DFT results

CoPt₃Ni₄ (C2/m)
functional: DFT-HSE06
near-Fermi-level density of states (DOS, window half-width ≈ 0.2 eV): 0.336 states/eV per atom
spin polarization ratio near the Fermi energy: -27.70 %
maximum local spin moment: 2.238 μB

YAu (Cmcm), face: (0 1 0), rich: Au
functional: r2SCAN+rVV10
E_surf of the energetically preferred (010) termination in the Au-rich limit: 1.23 J/m^2
Φ of the (010) surface (lowest-energy termination, Au-rich limit): 3.46 eV

SrLaFeRuO₆ (Pc)
functional: DFT-r2SCAN
calculated minimum direct energy gap: 0.37 eV

YCoGe (P4/nmm)
functional: DFT-r2SCAN
principal component of the electric field gradient at the yttrium site: 0.89 ×10²¹ V/m²
electric field gradient asymmetry η at the yttrium nucleus: 0.09
principal component of the electric field gradient at the cobalt site: -2.88 ×10²¹ V/m²
electric field gradient asymmetry η at the cobalt nucleus: 0.29
absolute value of the nuclear quadrupole coupling constant of cobalt: 29.2 MHz
highest ν_NQR(Co): 6.21 MHz

Mg₄CoRh₃Si₂ (Amm2)
functional: DFT-r2SCAN
avg. distance from Rh to its 3 NNs: 2.394 Å

Sc₂Co₃Cu (R-3m)
functional: DFT-r2SCAN
d_NN(Co–Co): 2.41 Å
minimum cobalt–copper bond distance d_min: 2.51 Å
minimum scandium–cobalt bond distance d_min: 2.83 Å

ZrAlHfYOx glass (Zr:Al:Hf:Y = 39:25:25:11)
functional: r2SCAN+rVV10
remark: a learned potential made the glass
mass density (ρ): 6.150 g cm⁻³
E: 149.241 GPa
mean coordination of the cations: 6.153
mean bond length: 2.095 Å
formation energy per atom: -3.604 eV per atom

InGa₂AsBi₂ (I-4m2)
functional: DFT-PBEsol
near-Fermi-level density of states (DOS, window half-width ≈ 0.2 eV): 0.126 states/eV per atom
G_H: 18.84 GPa
E_Hill: 49.64 GPa
C11: 71.68 GPa
C12: 28.26 GPa
C13: 35.89 GPa

Al₂SnO₄ (Ama2)
functional: DFT-HSE06
electronic contribution to the dielectric constant: 3.37
n: 1.83
linear birefringence: 0.089
reflectance in the transparent region below the gap: 0.087
electronic polarizability volume: 10.4 Å³ per formula unit

GaAlN₂ (P3m1), Cr incorporated on the Ga sublattice, defect formation energy minimized over growth conditions
functional: r2SCAN with HSE06 band edges
formation energy ΔE_f with the Fermi level at the center of the bandgap: 1.11 eV

Au₂Cu₃In (P-6m2)
functional: DFT-PBEsol
enthalpy of formation: 0.13 eV per atom

Sr₃Fe₂O₅ (Immm)
functional: r2SCAN+rVV10
equilibrium crystal shape (ECS) elongation: 1.02
flatness of the equilibrium crystal shape: 1.15
fraction of the Wulff shape covered by the predominant {hkl} family: 34 %
mean specific surface energy of the Wulff polyhedron: 1.035 J/m^2
formation energy at a particle size of 5 nm: -2.323 eV per atom
ECS sphericity: 0.89

Ca₃Fe₂Cu₂As₄ (Pm)
functional: DFT-r2SCAN
calculated density: 5.06 g cm⁻³
E_compound − E_competing phases: 107 meV atom⁻¹
cohesive energy: 3.85 eV per atom
total DOS at the Fermi energy: 0.19 per eV per atom

Mg2NiO3 (C2/m)
functional: r2SCAN+U
highest magnetic moment on any atom: 1.69 μB
spontaneous magnetization: 0.00 T
energy of the lowest non-ferromagnetic order relative to the ferromagnetic state: -2 meV per magnetic atom

TbPdAs (Pnma), electrons in the conduction band
functional: r2SCAN + spin-orbit coupling
remark: The undoped crystal's own electrons and holes change the coefficient by 10 μV/K or more up to 10¹⁹ per cm³ at 300 K, up to 10²⁰ at 600 K and up to 10²⁰ at 900 K, and the second set's often at heavier doping and lower temperature too. Those values hang on the overlap, and on giving electrons and holes the same relaxation time. r2SCAN can close a real gap. In the DFT code and without spin-orbit coupling, HSE06 gives these bands no gap
Seebeck coefficient α for a doping density of 1e+18/cm³ at 900 K: -22 μV/K
Seebeck coefficient α for a doping density of 1e+19/cm³ at 900 K: -29 μV/K
Seebeck coefficient α for a doping density of 1e+20/cm³ at 900 K: -90 μV/K
Seebeck coefficient α for a doping density of 1e+21/cm³ at 900 K: -116 μV/K

Li2ZnSn (Fm-3m), holes
functional: r2SCAN + spin-orbit coupling
remark: The undoped crystal's own electrons and holes change the coefficient by 10 μV/K or more up to 10²¹ per cm³ at 300 K, up to 10²¹ at 600 K and up to 10²¹ at 900 K, and the second set's often at heavier doping and lower temperature too. Those values hang on the overlap, and on giving electrons and holes the same relaxation time. r2SCAN can close a real gap. HSE06 gives these bands no gap
Seebeck coefficient α for a doping density of 1e+18/cm³ at 900 K: 7 μV/K
Seebeck coefficient α for a doping density of 1e+19/cm³ at 900 K: 7 μV/K
Seebeck coefficient α for a doping density of 1e+20/cm³ at 900 K: 7 μV/K
Seebeck coefficient α for a doping density of 1e+21/cm³ at 900 K: 7 μV/K